r2SCAN+U+rVV10 shifted to the HSE06 gap predicts that Rb$_3$Mn$_2$Cl$_7$ (space group I4/mmm) has a refractive index perpendicular to the c axis at 589 nm of 1.73 and a refractive index along the c axis at 589 nm of 1.72.
r2SCAN+rVV10 shifted to the HSE06 gap predicts that C16H24Cl4CuN2 (space group C2) has a 589 nm refractive index for polarization 25° off the c-axis of 1.67, a n$_b$(589 nm) of 1.71 and a refractive index at 589 nm in a direction 19° from the a axis of 1.74.
r2SCAN+U+rVV10 shifted to the HSE06 gap predicts that VI$_2$·2H$_2$O (space group P$\bar{1}$) has a refractive index n at 22° from [010] (λ = 589 nm) of 1.80, a 589 nm refractive index for polarization 35° off the c-axis of 1.94 and a refractive index at 589 nm in a direction 46° from the a axis of 1.96.
r2SCAN+rVV10 shifted to the HSE06 gap predicts that Rb2ScNpSe4 (space group P2/m) has a n(589 nm) nearly ⊥ ab of 2.34, a refractive index at 589 nm in a direction 5° from the a axis of 3.31 and a n$_b$(589 nm) of 3.55.
r2SCAN+rVV10 shifted to the HSE06 gap gives CH$_2$N$_4$O (space group P4$_1$2$_1$2) a refractive index perpendicular to the c axis at 589 nm of 1.73 and a refractive index along the c axis at 589 nm of 1.60.
r2SCAN shifted to the HSE06 gap gives Tl2PtNp3O12 (space group R-3m) a refractive index perpendicular to the c axis at 589 nm of 2.41 and a refractive index along the c axis at 589 nm of 2.51.
r2SCAN+rVV10 shifted to the HSE06 gap predicts that In3AlSb4 (space group I-42m) has a refractive index perpendicular to the c axis at 589 nm of 5.04 and a refractive index along the c axis at 589 nm of 4.97.
r2SCAN shifted to the HSE06 gap gives Ba2LaPaO6 (space group P21/c) a n(589 nm) nearly ⊥ ab of 1.95, a n$_b$(589 nm) of 1.96 and a refractive index at 589 nm in a direction 3° from the a axis of 1.97.
r2SCAN+U shifted to the HSE06 gap gives triclinic nickel(II) metavanadate a refractive index n at 35° from [010] (λ = 589 nm) of 2.42, a 589 nm refractive index for polarization 22° off the c-axis of 2.43 and a refractive index at 589 nm in a direction 5° from the a axis of 2.60.
r2SCAN+U shifted to the HSE06 gap predicts that AlCrTaO$_6$ (space group P4$_2$nm) has a refractive index perpendicular to the c axis at 589 nm of 2.73 and a refractive index along the c axis at 589 nm of 2.97.
r2SCAN+rVV10 shifted to the HSE06 gap predicts that NbSe$_2$I$_2$ (space group C2/m) has a 589 nm refractive index for polarization 40° off the c-axis of 2.73, a n$_b$(589 nm) of 3.10 and a refractive index at 589 nm in a direction 20° from the a axis of 3.21.
r2SCAN shifted to the HSE06 gap gives Sc$_6$TcO$_{12}$ (space group R$\bar{3}$) a refractive index perpendicular to the c axis at 589 nm of 2.38 and a refractive index along the c axis at 589 nm of 2.37.
r2SCAN shifted to the HSE06 gap gives NaNd$_2$RuO$_6$ (space group P2$_1$/c) a refractive index along the c axis at 589 nm of 2.28, a n(589 nm) for E ⊥ bc of 2.34 and a n$_b$(589 nm) of 2.34.
r2SCAN+rVV10 shifted to the HSE06 gap predicts that CsNb$_4$Br$_{11}$ (space group Pmma) has a refractive index n along [100] at λ = 589 nm of 2.26, a n$_b$(589 nm) of 2.80 and a refractive index along the c axis at 589 nm of 2.25.
r2SCAN+rVV10 shifted to the HSE06 gap predicts that NaAgPuBr$_6$ (space group P$\bar{3}$1c) has a refractive index perpendicular to the c axis at 589 nm of 2.58 and a refractive index along the c axis at 589 nm of 2.27.
r2SCAN+rVV10 shifted to the HSE06 gap predicts that RbPdInCl$_6$ (space group P312) has a refractive index perpendicular to the c axis at 589 nm of 1.83 and a refractive index along the c axis at 589 nm of 1.78.